Q: What does PET-OMAD-S (machine-learned potential) give for Br1 H1 Sr1 in P4/nmm, #129?
A: The unit cell volume (Z = 2) is 124.9 Å³.

Q: What does PBE give for intermetallic NiAg₂Hg in C2/m, #12?
A: The unit cell volume (8 atoms) is 135.9 Å³.

Q: What does r2SCAN give for barium rhodium molybdenum oxide (Ba₂₄RhMo₇O₄₈) in P-1, #2?
A: The unit cell volume (Z = 1) is 1291 Å³.

Q: What does r2SCAN give for intermetallic ZrVMnOs in F-43m, #216?
A: The unit cell volume (Z = 4) is 236.1 Å³ and the volume per atom is 14.75 Å³.

Task: estimate the r2SCAN+rVV10 result for Ga(CO3)F in C2221.
Answer: unit cell volume 227.8 Å³ and number of formula units Z 4

Q: What does r2SCAN give for chromium boride (CrB₂) in P6₃/mmc, #194?
A: The unit cell volume is 84.84 Å³ and the number of atoms in the cell is 12.

Q: What does HSE06 give for ordered GaSe₀.₅S₀.₅ in P2/m, #10?
A: The unit cell volume (8 atoms) is 199.9 Å³ and the volume per atom is 24.99 Å³.

Q: What does r2SCAN give for cadmium zinc sulfide (CdZnS₂) in P-4m2, #115?
A: The unit cell volume is 88.83 Å³ and the number of formula units Z is 1.

Q: What does r2SCAN give for vanadium chloride (VCl₂) in Fm-3m, #225?
A: The unit cell volume is 241.4 Å³, the number of formula units Z is 4 and the volume per atom is 20.12 Å³.

Q: What does r2SCAN give for ordered Ge₀.₅Si₂.₅N₄ in Pm, #6?
A: The unit cell volume (14 atoms) is 149.8 Å³.

Task: estimate the r2SCAN result for scandium aluminum nitride (Sc₂AlN) in C2/c, #15.
Answer: unit cell volume (48 atoms) 772.8 Å³

Q: What does r2SCAN+rVV10 give for AcC9 in P-3m1?
A: The unit cell volume is 216.6 Å³, the number of atoms in the cell is 20 and the volume per atom is 10.83 Å³.

Task: estimate the r2SCAN result for intermetallic Ti₅Nb₃ in Pmm2, #25.
Answer: unit cell volume 141.4 Å³, number of formula units Z 1 and volume per atom 17.68 Å³

Task: estimate the PBE result for cesium lead lutetium fluoride (CsPbLuF₆) in Pc, #7.
Answer: unit cell volume (18 atoms) 386.8 Å³

Task: estimate the PBEsol result for ordered ZnSe₀.₇₅S₀.₂₅ in P-43m, #215.
Answer: unit cell volume 172.7 Å³, number of atoms in the cell 8 and volume per atom 21.58 Å³

Q: What does LDA give for Cu2 Mg1 Se1 Si1 Te3 in Cm, #8?
A: The unit cell volume (16 atoms) is 407.1 Å³.

Task: estimate the HSE06 result for Al1 As2 Ga2 N1 in Cm, #8.
Answer: unit cell volume (12 atoms) 226.5 Å³ and volume per atom 18.87 Å³

Q: What does r2SCAN give for Mn2CoCuSb2 in I-42d?
A: The unit cell volume (24 atoms) is 419.0 Å³.

Task: estimate the PBEsol result for Hf3Zr in Pmm2.
Answer: unit cell volume 87.29 Å³, number of formula units Z 1 and volume per atom 21.82 Å³

Q: What does SG4 give for intermetallic Ir₇Sn in Fm-3m, #225?
A: The unit cell volume is 467.4 Å³ and the number of formula units Z is 4.

Task: estimate the r2SCAN result for B1 O5 Ti1 Y1 in C2/c, #15.
Answer: unit cell volume 328.0 Å³ and number of atoms in the cell 32

Q: What does GFN1-xTB (tight binding) give for Al3 As3 Ga1 P1 in Cm, #8?
A: The unit cell volume (16 atoms) is 351.9 Å³.

Q: What does rVV10 give for As1 Br1 S1 in P2₁/m, #11?
A: The unit cell volume (6 atoms) is 155.4 Å³.

Q: What does LDA give for Na2InAlSe4 in I-4?
A: The unit cell volume is 430.0 Å³ and the number of formula units Z is 2.

Q: What does r2SCAN give for Pd5SnGe in P4/mmm?
A: The unit cell volume (7 atoms) is 113.0 Å³.

Q: What does r2SCAN+rVV10 give for sodium bismuth tin telluride (NaBiSn₂Te₄) in P2/m, #10?
A: The unit cell volume (8 atoms) is 252.6 Å³.

Q: What does vdW-DF-cx give for intermetallic W₂IrCo in I4/mmm, #139?
A: The unit cell volume (Z = 2) is 110.6 Å³ and the volume per atom is 13.83 Å³.

Task: estimate the PBE result for CdZn3O4 in P3m1.
Answer: unit cell volume 106.9 Å³ and number of formula units Z 1

Q: What does HSE06+D3 give for Sb2 Se5 Sn1 in P1, #1?
A: The unit cell volume is 278.1 Å³ and the number of formula units Z is 1.

Task: estimate the PBEsol result for intermetallic TaSn₂ in I4/mcm, #140.
Answer: unit cell volume (Z = 4) 261.5 Å³

Task: estimate the r2SCAN result for Ba2InRuO6 in P-3m1.
Answer: unit cell volume (Z = 3) 431.7 Å³

Q: What does MACE-MPA-0 (machine-learned potential) give for MgCdCr4Se8 in F-43m?
A: The unit cell volume is 1274 Å³ and the number of atoms in the cell is 56.